{"compound": "6H-perovskite Ba3Ir2O9Zr", "method": "r2SCAN", "rms displacement along one axis at 298 K (Ba) [Å]": 0.081, "rms displacement along one axis at 298 K (Zr) [Å]": 0.055, "rms displacement along one axis at 298 K (Ir) [Å]": 0.050, "rms displacement along one axis at 298 K (O) [Å]": 0.083}
{"compound": "Ba4Rh", "space_group": "Cmce", "method": "r2SCAN+rVV10", "field gradient Vzz (Rh) [×10²¹ V/m²]": 3.92, "field gradient's asymmetry (Rh)": 0.08}
{"compound": "CuFeInO4", "space_group": "P21/m", "method": "r2SCAN+U", "volume [Å³/atom]": 11.7}
{"compound": "ilmenite-type ZnSnO3", "space_group": "R-3", "system": "Li on Zn's site, in the growth that favours it most", "method": "r2SCAN with HSE06 band edges", "remark": "further charges may be stable", "formation energy with Fermi level at valence band top (charge +1) [eV]": 2.54, "formation energy with Fermi level at valence band top (charge 0) [eV]": 2.07, "formation energy with Fermi level at valence band top (charge -1) [eV]": 2.89}
{"compound": "CaI6Th", "space_group": "P-31c", "method": "HSE06", "theoretical least direct gap [eV]": 4.16}
{"compound": "S2SeTl2", "space_group": "Cmc21", "method": "r2SCAN+rVV10 shifted to the HSE06 gap", "theoretical onset above band gap [eV]": 0.27, "onset of direct absorption at 10 per μm [eV]": 2.24, "direct absorption at 589 nm [per μm]": 6.9, "efficiency of an ideal solar cell 0.5 μm thick by direct absorption [%]": 25.0}
{"compound": "O8Sn3Ti", "space_group": "Immm", "system": "holes", "method": "HSE06 with spin–orbit coupling", "Seebeck coefficient at 300 K (doping 1e+18 per cm³) [μV/K]": 550, "Seebeck coefficient at 300 K (doping 1e+19 per cm³) [μV/K]": 353, "Seebeck coefficient at 300 K (doping 1e+20 per cm³) [μV/K]": 170, "Seebeck coefficient at 300 K (doping 1e+21 per cm³) [μV/K]": 49}
{"compound": "Cu3Ni", "space_group": "R-3m", "method": "r2SCAN", "shear modulus [GPa]": 69.9, "Young's modulus [GPa]": 186, "Poisson ratio": 0.33, "density [g/cm³]": 9.29, "hydrostatic bulk modulus [GPa]": 179, "universal anisotropy index": 1.5}
{"compound": "cubic Laves phase PrPt2", "system": "electron carriers", "method": "r2SCAN with spin–orbit coupling", "remark": "The undoped crystal's own electrons and holes change the coefficient by 10 μV/K or more up to 10²¹ per cm³ at 300 K, up to 10²¹ at 600 K and up to 10²¹ at 900 K, and the second set's often at heavier doping and lower temperature too. Those values, of which some even have their sign reversed, hang on the overlap, and on giving electrons and holes the same relaxation time", "Seebeck coefficient at 900 K (doping 1e+18 per cm³) [μV/K]": 37, "Seebeck coefficient at 900 K (doping 1e+19 per cm³) [μV/K]": 37, "Seebeck coefficient at 900 K (doping 1e+20 per cm³) [μV/K]": 37, "Seebeck coefficient at 900 K (doping 1e+21 per cm³) [μV/K]": 30}
{"compound": "Ni6PdW", "space_group": "P4/mmm", "method": "r2SCAN", "shear modulus [GPa]": 98.6, "Young's modulus [GPa]": 259, "Poisson ratio": 0.31, "density [g/cm³]": 11.5, "hydrostatic bulk modulus [GPa]": 228, "universal anisotropy index": 0.60}
{"compound": "Ga3K", "space_group": "I-4m2", "method": "r2SCAN", "energy above hull [meV/atom]": 0.0, "cohesive energy [eV/atom]": 2.57, "density [g/cm³]": 4.33}
{"compound": "Ba2NbO6Pd", "space_group": "Fm-3m", "method": "r2SCAN", "energy of formation [eV/atom]": -2.51}
{"compound": "F8MgO2V2", "space_group": "C2/m", "method": "r2SCAN+rVV10", "shear modulus [GPa]": 9.2, "Young's modulus [GPa]": 24.7, "Poisson ratio": 0.34, "density [g/cm³]": 2.87, "hydrostatic bulk modulus [GPa]": 21.8, "universal anisotropy index": 8.1}
{"compound": "AgZn2Te3", "space_group": "Cc", "method": "r2SCAN+rVV10", "elastic constant (C44) [GPa]": 5.1, "elastic constant (C55) [GPa]": 10.5, "elastic constant (C66) [GPa]": 14.4, "elastic constant (C15) [GPa]": 5.2, "elastic constant (C25) [GPa]": -4.8, "elastic constant (C35) [GPa]": 0.6}
{"compound": "RbKGeS3", "space_group": "C2/m", "method": "r2SCAN+rVV10", "energy above hull [meV/atom]": 0.0, "cohesive energy [eV/atom]": 3.63, "density [g/cm³]": 2.84}
{"compound": "MnPtTi2", "space_group": "P4/mmm", "method": "r2SCAN", "unscreened plasma energy of free electrons [eV]": 4.71, "least unscreened plasma energy over polarisations [eV]": 3.61, "lowest plasmon [eV]": 14.01, "sunlight absorbed by an opaque piece [%]": 43, "daylight through a 10 nm film [%]": 15, "width of hyperbolic range [eV]": 0.00}
{"compound": "Mn3Rh", "space_group": "Pm-3m", "method": "rSCAN", "density of states within about 0.2 eV of the Fermi level [states/eV per atom]": 1.395, "mean Fermi velocity [10⁵ m/s]": 3.314}
{"compound": "MoNb4Ti", "space_group": "P-3m1", "method": "r2SCAN+SOC", "volume [Å³/atom]": 17.3}
{"compound": "HN4SiY3", "space_group": "P63mc", "method": "r2SCAN", "net moment [μB/atom]": 0.00}
{"compound": "BeGeNa2Te4", "space_group": "I-4", "method": "r2SCAN+rVV10 shifted to the HSE06 gap", "theoretical onset above band gap [eV]": 0.78, "onset of direct absorption at 10 per μm [eV]": 2.58, "direct absorption at 589 nm [per μm]": 0.13, "efficiency of an ideal solar cell 0.5 μm thick by direct absorption [%]": 11.0}
{"compound": "Hg5SeS4", "space_group": "P3m1", "method": "r2SCAN with spin–orbit coupling", "remark": "The undoped crystal's own electrons and holes change the coefficient by 10 μV/K or more up to 10¹⁹ per cm³ at 300 K, up to 10²⁰ at 600 K and up to 10²⁰ at 900 K, and the second set's often at heavier doping and lower temperature too. Those values, of which some even have their sign reversed, hang on the gap, and on giving electrons and holes the same relaxation time. r2SCAN can close a real gap", "undoped conductivity over relaxation time (300 K) [×10¹⁸ per Ω m s]": 0.81, "undoped conductivity over relaxation time (600 K) [×10¹⁸ per Ω m s]": 2.1, "undoped conductivity over relaxation time (900 K) [×10¹⁸ per Ω m s]": 3.6}
{"compound": "Sr2CaO3", "space_group": "P-3m1", "method": "r2SCAN", "Frohlich coupling (hole)": 4.2, "Frohlich coupling (electron)": 2.5}
{"compound": "CoFr2O3", "space_group": "Cmcm", "method": "r2SCAN+U", "energy above hull [meV/atom]": 17, "density [g/cm³]": 6.49, "formation energy with spin-orbit coupling [eV/atom]": -1.318}
{"compound": "At6TiV", "space_group": "P-31m", "method": "r2SCAN+rVV10", "hole mass (in the ab plane) [m_e]": 8.4, "hole mass (along c) [m_e]": 0.65}